PET-OMAD-S (machine-learned potential) predicts that Hg4Mg2STe5 [P3m1, trigonal] has a lowest Γ-point phonon frequency excluding acoustic modes (imaginary reported as negative) of 10.39 1/cm.
r²SCAN gives CrNi9Sn2 [P4/mmm] a heat of formation of -0.06 eV per atom.